DFT results

r2SCAN+rVV10 run on Fm-3m InTe(110) on Fd-3m Ca2Nb2O7(110) (remark: this method failed a lab check: work of separation) finished: work of separation = 0.55 J/m2
r2SCAN+rVV10 run on tetragonal GeO₂(101) deposited on AlInN₂(010) [wurtzite (10-10)], fit 3 finished: work of separation = 1.19 J/m2, shortest distance across the interface = 1.98 Å, interfacial dipole shift = 1.25 eV